Calculated properties

Calculations on a dilute Cu solute in TaW in Fd-3m with r2SCAN meta-GGA yield a Cu solution energy E_sol of 1.24 eV, a copper solution energy E_sol at saturation of 1.24 eV, a change in supercell volume due to one Cu atom of -4.7 Å^3 and an enthalpy of solution at saturation relative to that from the pure element of 0.00 eV. Calculations on Cu at infinite dilution in Ti5N2 in C2/c with r2SCAN meta-GGA yield a Cu solution energy E_sol of 1.84 eV, a copper solution energy E_sol at saturation of 2.19 eV, a change in supercell volume due to one Cu atom of 12.1 Å^3 and an enthalpy of solution at saturation relative to that from the pure element of 0.35 eV.